YHfAu₄ (P4/mmm) / PET-OMAD-S (machine-learned potential) / unit cell volume: 113.7 Å³ / number of atoms in the cell: 6 / volume per atom: 18.96 Å³
TaNbC₂ (P6̄m2) / PBEsol / unit cell volume (4 atoms): 43.83 Å³ / volume per atom: 10.96 Å³